DFT results

## BaCu6Ge2S8 (Pbcm), V on Cu's site, site 8e at 0.05 0.0 0.63
r2SCAN with HSE06 band edges results
remark: further charges may be stable
trap level Et − Ev (2-/3-): 2.08 eV
trap depth Ec − Et (2-/3-): 0.01 eV

## orthorhombic CaTiO3 (Pnma, No. 62), substitutional Li on the Ca site
r2SCAN with HSE06 band edges results
remark: further charges may be stable; By its imaginary polar vibration the perfect crystal would distort at 0 K, and these numbers are for the undistorted form
trap level Et − Ev (2+/-): 0.81 eV
trap depth Ec − Et (2+/-): 3.11 eV

## GeNb2O6 (Cc, No. 9), substitutional As on the Ge site
r2SCAN with HSE06 band edges results
remark: further charges may be stable
trap level Et − Ev (+/0): 2.33 eV

## RbZn2(BO3)Cl2 (R32, No. 155), O monovacancy
DD-RSH-CAM results
remark: further charges may be stable
trap level Et − Ev (2+/0): 4.63 eV
trap depth Ec − Et (2+/0): 4.08 eV

## strontium silver phosphide SrAgP (P6_3/mmc, No. 194), interstitial Ag
r2SCAN with HSE06 band edges results
remark: further charges may be stable
trap level Et − Ev (+/-): 0.30 eV
trap depth Ec − Et (+/-): 0.59 eV

## Ba2MgC6O6N6 (R-3, No. 148), substitutional K on the Ba site
r2SCAN with HSE06 band edges results
remark: further charges may be stable
trap level Et − Ev (0/-): 1.25 eV
trap depth Ec − Et (0/-): 4.44 eV

## Sr2Bi2O7 (Imma), La on Sr's site, site 4a at 0 0 0
hybrid DFT (HSE06) results
remark: further charges may be stable
trap level Et − Ev (+/0): 1.66 eV
trap depth Ec − Et (+/0): 0.01 eV

## cadmium zinc telluride CdZnTe2 (P-4m2, No. 115), Te monovacancy
hybrid DFT (HSE06) results
trap level Et − Ev (2+/0): 0.75 eV
trap depth Ec − Et (2+/0): 1.07 eV
trap level Et − Ev (0/2-): 1.75 eV
trap depth Ec − Et (0/2-): 0.07 eV

## GeSi2O6 (C2/c, No. 15), interstitial Ge
r2SCAN with HSE06 band edges results
remark: further charges may be stable
trap level Et − Ev (2+/0): 2.90 eV
trap depth Ec − Et (2+/0): 3.73 eV

## rhodium oxide Rh2O3 (Pbcn, No. 60), substitutional C on the O site, site 4c at 0 0.55 0.25
r2SCAN with HSE06 band edges results
remark: further charges may be stable
trap level Et − Ev (0/-): 1.47 eV
trap depth Ec − Et (0/-): 1.07 eV
trap level Et − Ev (-/2-): 1.67 eV
trap depth Ec − Et (-/2-): 0.88 eV

## orthorhombic perovskite CaZrO3, substitutional Li on the Ca site
hybrid DFT (HSE06) results
trap level Et − Ev (+/-): 1.00 eV
trap depth Ec − Et (+/-): 4.66 eV

## 15R-ZnS (R3m, No. 160), substitutional F on the S site, site 3a at 0 0 0.58
hybrid DFT (HSE06) results
trap level Et − Ev (+/-): 2.63 eV
trap depth Ec − Et (+/-): 0.79 eV

## CdZn4Se5 (R3m), Zn vacancy, site 3a at 0 0 0.4
r2SCAN with HSE06 band edges results
remark: further charges may be stable
trap level Et − Ev (-/2-): 0.75 eV
trap depth Ec − Et (-/2-): 1.15 eV

## Cu3P4S3Br3 (Pnma, No. 62), substitutional Te on the Br site, site 8d at 0.2 0.05 0.84
hybrid DFT (HSE06) results
trap level Et − Ev (0/-): 1.37 eV
trap depth Ec − Et (0/-): 1.34 eV

## BaSi7N10 (Pc, No. 7), interstitial N
r2SCAN with HSE06 band edges results
trap level Et − Ev (-/3-): 3.60 eV
trap depth Ec − Et (-/3-): 1.67 eV

## indium aluminum nitride InAlN2 (Pna2_1, No. 33), interstitial Al
hybrid DFT (HSE06) results
remark: further charges may be stable
trap level Et − Ev (3+/2+): 2.38 eV
trap depth Ec − Et (3+/2+): 0.40 eV
trap level Et − Ev (2+/+): 2.57 eV
trap depth Ec − Et (2+/+): 0.21 eV
trap level Et − Ev (+/0): 2.75 eV
trap depth Ec − Et (+/0): 0.03 eV

## GaPSeS3 (P1, No. 1), S monovacancy, site 1a at 0.36 0.86 0.26
r2SCAN with HSE06 band edges results
remark: further charges may be stable
trap level Et − Ev (2+/0): 0.60 eV
trap depth Ec − Et (2+/0): 2.53 eV
trap level Et − Ev (0/-): 2.19 eV
trap depth Ec − Et (0/-): 0.95 eV
trap level Et − Ev (-/2-): 2.50 eV
trap depth Ec − Et (-/2-): 0.63 eV

## Ga2TeS2 (Cc, No. 9), S monovacancy, site 4a at 0.19 0.09 0.61
r2SCAN+rVV10 with HSE06 band edges results
trap level Et − Ev (2+/0): 0.24 eV
trap depth Ec − Et (2+/0): 2.29 eV
trap level Et − Ev (0/-): 1.89 eV
trap depth Ec − Et (0/-): 0.64 eV
trap level Et − Ev (-/2-): 1.93 eV
trap depth Ec − Et (-/2-): 0.60 eV

## silver bismuth chromium oxide AgBiCr2O8 (I-4, No. 82), substitutional N on the O site, site 8g at 0.13 0.74 0.83
DD-RSH-CAM results
remark: By its imaginary polar vibration the perfect crystal would distort at 0 K, and these numbers are for the undistorted form
trap level Et − Ev (3+/2+): 0.75 eV
trap depth Ec − Et (3+/2+): 2.55 eV

## barium magnesium phosphide BaMg2P2 (P-3m1, No. 164), P monovacancy
r2SCAN+rVV10 with HSE06 band edges results
remark: further charges may be stable
trap level Et − Ev (3+/2+): 0.03 eV
trap depth Ec − Et (3+/2+): 1.76 eV
trap level Et − Ev (2+/+): 0.62 eV
trap depth Ec − Et (2+/+): 1.17 eV
trap level Et − Ev (+/0): 1.76 eV
trap depth Ec − Et (+/0): 0.03 eV

## LiTaF6 (R-3), interstitial F
DD-RSH-CAM results
trap level Et − Ev (+/0): 3.34 eV
trap depth Ec − Et (+/0): 9.69 eV
trap level Et − Ev (0/-): 5.92 eV
trap depth Ec − Et (0/-): 7.10 eV

## Cd5TeS4 (I-4m2, No. 119), Te-on-Cd antisite defect, site 2a at 0 0 0
r2SCAN+rVV10 with HSE06 band edges results
remark: further charges may be stable
trap level Et − Ev (+/0): 0.35 eV
trap depth Ec − Et (+/0): 1.04 eV
trap level Et − Ev (0/-): 1.26 eV
trap depth Ec − Et (0/-): 0.12 eV

## barium niobium oxide Ba4Nb2O9 (P6_3/m, No. 176), Ba monovacancy, site 4f at 1/3 2/3 0.14
hybrid DFT (HSE06) results
trap level Et − Ev (2+/0): 0.98 eV
trap depth Ec − Et (2+/0): 4.18 eV
trap level Et − Ev (0/2-): 1.50 eV
trap depth Ec − Et (0/2-): 3.66 eV

## RbBaScSi3O9 (P21/c), O vacancy, site 4e at 0.1 0.71 0.0
DD-RSH-CAM results
remark: further charges may be stable
trap level Et − Ev (2+/+): 4.81 eV
trap depth Ec − Et (2+/+): 3.90 eV
trap level Et − Ev (+/0): 5.11 eV
trap depth Ec − Et (+/0): 3.60 eV

## β-Ga2O3, substitutional Sn on the Ga site complexed with a Ga monovacancy
DFT (r2SCAN) results
remark: Sn_Ga–v_Ga(+2) can rearrange into a lower defect; the host may rearrange around Sn_Ga–v_Ga(+2); Sn_Ga–v_Ga can rearrange into a lower defect
trap level Et − Ev (2+/0): 0.33 eV

## Be2Ge2As3P (C2, No. 5), substitutional Dy on the Ge site
hybrid DFT (HSE06) results
remark: 4f levels left out
trap level Et − Ev (0/-): 0.04 eV
trap depth Ec − Et (0/-): 1.29 eV

## InAlAs2 (R3m), Sn on In's site
hybrid DFT (HSE06) results
trap level Et − Ev (+/0): 1.38 eV
trap depth Ec − Et (+/0): 0.00 eV

## strontium tungsten nitride Sr3WN4 (Pmn2_1, No. 31), substitutional C on the N site, site 4b at 0.2 0.69 0.55
r2SCAN with HSE06 band edges results
remark: further charges may be stable
trap level Et − Ev (3+/+): 0.60 eV
trap depth Ec − Et (3+/+): 2.53 eV
trap level Et − Ev (+/0): 0.71 eV
trap depth Ec − Et (+/0): 2.42 eV
trap level Et − Ev (0/-): 1.58 eV
trap depth Ec − Et (0/-): 1.54 eV

## indium telluride InTe (R3m, No. 160), In monovacancy, site 3a at 0 0 0.1
r2SCAN+rVV10 with HSE06 band edges results
remark: further charges may be stable
trap level Et − Ev (0/-): 0.03 eV
trap depth Ec − Et (0/-): 0.99 eV
trap level Et − Ev (-/2-): 0.95 eV
trap depth Ec − Et (-/2-): 0.06 eV

## zinc gallium sulfide ZnGa2S4 (P-42m, No. 111), Ga monovacancy
hybrid DFT (HSE06) results
remark: further charges may be stable
trap level Et − Ev (+/-): 1.57 eV
trap depth Ec − Et (+/-): 1.60 eV
trap level Et − Ev (-/3-): 2.32 eV
trap depth Ec − Et (-/3-): 0.86 eV

## scheelite-type LuVO4 (I4_1/a, No. 88), Lu monovacancy
r2SCAN with HSE06 band edges results
remark: further charges may be stable
trap level Et − Ev (-/3-): 1.42 eV
trap depth Ec − Et (-/3-): 2.76 eV

## beta-Si3N4, Pt at an interstitial site
DD-RSH-CAM results
remark: further charges may be stable
trap level Et − Ev (3+/2+): 0.12 eV
trap depth Ec − Et (3+/2+): 6.79 eV
trap level Et − Ev (2+/+): 1.36 eV
trap depth Ec − Et (2+/+): 5.55 eV
trap level Et − Ev (+/0): 2.65 eV
trap depth Ec − Et (+/0): 4.26 eV